Simulation summary

## Mg4SnSe2Te3 (R3m), +2% biaxial strain in the (0001) plane
DFT-PBEsol results
remark: without LO-TO splitting
highest zone-center phonon frequency: 275 cm-1

## cubic HfRuRhGa (F-43m, cubic)
DFT (r2SCAN) results
electrons per atom (filled shells, Ga 4s): 1.1
band centre from the Fermi level (filled shells, Ga 4s): -7.61 eV
electrons per atom (filled shells, Ga 4p): 2.2
band centre from the Fermi level (filled shells, Ga 4p): -3.98 eV

## rhombohedral LaFeO3 (R-3c, rhombohedral), under 5 GPa pressure
HISS results
net magnetic moment: 1.00 μB/atom
observed: LaFeO3 (orthorhombic perovskite, Pnma) at ambient pressure: saturation moment per atom = 0.0088 μB (single crystal, in a saturating field, weak ferromagnetic moment of canted antiferromagnet, bulk)

## tetragonal SrRhAuGa2 (P4/nmm, tetragonal)
DFT (r2SCAN) results
mean Bader basin volume (Sr): 18.3 Å³
mean Bader basin volume (Rh): 21.6 Å³
mean Bader basin volume (Au): 28.3 Å³
mean Bader basin volume (Ga): 16.4 Å³

## hexagonal Sc10Ge3As3 (P-62m, hexagonal)
DFT (r2SCAN) results
quadrupole coupling size (As): 46.2 MHz
highest NQR line (As): 23.2 MHz

## R-3m NaN3(11-20) on P-3m1 HfS2(0001)
r²SCAN+rVV10 results
work of separation: 0.21 J/m²
shortest distance across: 3.01 Å
interface dipole: 0.02 eV

## orthorhombic CaB4S7 (Pmn21, orthorhombic), vacant calcium site (Va_Ca), Δμ at the growth limit of lowest defect ΔHf
r²SCAN with HSE06 band edges results
formation energy with Fermi level at valence band top (charge +2): 0.36 eV
formation energy with Fermi level at valence band top (charge +1): 1.72 eV
formation energy with Fermi level at valence band top (charge 0): 2.25 eV
formation energy with Fermi level at valence band top (charge -1): 2.89 eV
formation energy with Fermi level at valence band top (charge -2): 4.02 eV

## HfPd6Au2 (P42/mnm)
DFT (r2SCAN) results
states at the Fermi level per eV per atom of its element (Hf 5d): 0.37
states at the Fermi level per eV per atom of its element (Pd 4d): 0.30
states at the Fermi level per eV per atom of its element (Au 5d): 0.10

## Nb4Ru5Zn (P4/mmm)
DFT (r2SCAN) results
interband ε2 (3 eV): 29
interband ε2 (5 eV): 16

## tetragonal Cs2TiIBr5 (I4mm, tetragonal)
r²SCAN with spin–orbit coupling results
valence spin splitting: 0.00 meV
conduction spin splitting: 0.00 meV

## grattarolaite (Fe3O3(PO4))
r²SCAN+U and HSE06 results
remark: signs depend on the cell's orientation
piezoelectric stress coefficient (e15): 0.35 C/m²
piezoelectric stress coefficient (e22): 0.52 C/m²
piezoelectric stress coefficient (e31): 0.51 C/m²
piezoelectric stress coefficient (e33): 0.40 C/m²

## YScO3 (R-3)
r²SCAN with spin–orbit coupling results
valence spin splitting: 0.00 meV
valence spin splitting coefficient α: 0.00 eV Å
conduction spin splitting: 0.00 meV
conduction spin splitting coefficient α: 0.00 eV Å